Computed values

formula  space group  theory  net moment [μB/atom]
RbAuH$_2$  P6$_3$/mmc  PBEsol  0.00
Ga$_2$O$_3$  I4/mmm  r2SCAN+rVV10  0.00
CuAlP$_4$  P4$_1$  r2SCAN  0.00
MgPd$_2$  Immm  r2SCAN  0.00